compound, space group, system, functional, remark, result
MgSe (100) [Fm3̄m]/LaAlO₃ (011̄2) [R3̄c] interface, -, -, r2SCAN+rVV10, -, d_min (film–substrate) 1.95 Å
tetragonal CdO₂, No. 136, -, DD-RSH-CAM with spin-orbit coupling, -, theoretical energy band gap 3.9 eV
hexagonal ordered In₀.₂₅Al₀.₇₅Te, No. 186, -, r2SCAN + spin-orbit coupling, "The undoped crystal's own electrons and holes change the coefficient by 10 μV/K or more up to 10¹⁸ per cm³ at 900 K, and the second set's often at heavier doping and lower temperature too. Those values hang on the gap, and on giving electrons and holes the same relaxation time. r2SCAN usually makes a gap too narrow. HSE06 gives these bands a gap of 1.27 eV", intrinsic electrical conductivity in the a direction divided by the relaxation time at 900 K 0.021 ×10¹⁸ per Ω m s
tetragonal CuZr₈, No. 139, -, DFT-r2SCAN, -, Re ε_r at 633 nm wavelength -7.8; ε″(633 nm) 18
HfNb2Te6, C2/m, -, DFT-HSE06, -, largest sphere-integrated Nb moment magnitude 0.54 μ_B
tetragonal K₂MgSe₄Sn, No. 121, -, r2SCAN+rVV10, -, formation energy from the elements -1.2 eV per atom
orthorhombic GeN₄Pr₆, No. 63, -, DFT-r2SCAN, -, B_0 98 GPa
Al₂₁.₈Ge₁₅.₂O₆₃ glass, -, -, r2SCAN with HSE06's shift, a learned potential made the glass, theoretical Tauc-plot optical bandgap 4.528 eV; optical constant n at 633 nm 1.712
orthorhombic Se₂Th, No. 62, at a temperature of 600 K, r2SCAN+rVV10, -, frequency below which phonons contribute 50% of κ_L 39 cm⁻¹; frequency below which phonons contribute 90% of κ_L 133 cm⁻¹
hexagonal B₄CoTa, No. 191, -, DFT-r2SCAN, -, V_zz(Ta) 12.8 ×10²¹ V/m²; Ta quadrupolar asymmetry parameter η_Q 0.00; abs(C_Q) for Ta 977 MHz; Ta NQR frequency ν_NQR (highest line) 209 MHz; V_zz(Co) 4.83 ×10²¹ V/m²; Co quadrupolar asymmetry parameter η_Q 0.00
TiCoPtCu, Pmmm, "Zn substituting for Pt, 1 in 8", DFT-r2SCAN, -, electronic DOS in a window of about ±0.4 eV centered on the Fermi energy 0.583 states/eV per atom
orthorhombic CsInO₂, No. 33, -, DFT-HSE06, -, theoretical energy band gap 3.5 eV
rhombohedral FeNi₃Zr₂, No. 166, -, DFT-r2SCAN, -, plasma energy 3.21 eV; RMS Fermi velocity 2.48 ×10⁵ m/s; ρλ 13.2 ×10⁻¹⁶ Ω m²; lowest plasma frequency ω_p 3.14 eV; Drude plasma energy (maximum over directions) 3.35 eV; resistivity scaling figure of merit ρλ for the best axis 11.7 ×10⁻¹⁶ Ω m²
ZnCoPdO4, Imma, "(101) surface, ending in Zn over 3 O", DFT-r2SCAN, -, E_vac − E_F 5.3 eV
monoclinic BiS₆Sc₃, No. 11, -, DFT-HSE06, -, theoretical smallest direct gap 2.45 eV; theoretical E_gap with SO coupling 1.97 eV; theoretical smallest direct gap including spin–orbit coupling (SOC) 2.08 eV
hexagonal Ge₂Sn₄V₆Y, No. 191, -, DFT-r2SCAN, -, total spin mag. moment incl. SO coupling 1.05 μB per formula unit
Sr2InBi5, Cmmm, -, DFT-r2SCAN, -, theoretical energy band gap 0.0 eV
triclinic Al₁₂Co₇, No. 2, -, DFT-r2SCAN, -, second-order elastic constant C44 102 GPa; second-order elastic constant C55 103 GPa; second-order elastic constant C66 106 GPa; second-order elastic constant C14 5.6 GPa; second-order elastic constant C15 5.6 GPa; second-order elastic constant C16 0.9 GPa
YAgNiGe2, I-4m2, -, WC, -, electronic DOS in a window of about ±0.2 eV centered on the Fermi energy 0.421 states/eV per atom
monoclinic C₁₅H₁₄N₂O₄, No. 15, -, r2SCAN+rVV10, -, formation energy from the elements -0.2 eV per atom
rhombohedral Ag₃BiTe₃, No. 148, -, r2SCAN+rVV10, -, ω_max 143 cm⁻¹; frequency of the highest longitudinal optical (LO) mode at the Γ point 140 cm⁻¹; DOS-weighted average phonon frequency ω_av 81 cm⁻¹; θ_D (from mean phonon frequency) 155 K; largest phonon band gap 0 cm⁻¹; zero-point energy correction 15.1 meV per atom
tetragonal NiPtRhV, No. 119, -, DFT-r2SCAN, -, energy width of the spin-wave spectrum 166 meV; largest spin-wave velocity 48 km s⁻¹; velocity of the slowest spin waves 34 km s⁻¹
tetragonal AlHfPd₅, No. 123, -, DFT-r2SCAN, -, L* (CIELAB colour) 81; CIELAB red-green coordinate a* -1; yellowness (b*) -4; CIELAB chroma C* 4
AuTiF6, C2/m, -, r2SCAN+U+rVV10 shifted to the HSE06 gap, -, static refractive index n(0) 1.75; optical permittivity ε_opt 3.07; real refractive index (589 nm) 1.81; optical anisotropy Δn in the long-wavelength limit 0.122; birefringence at 589 nm 0.174; ν_d 11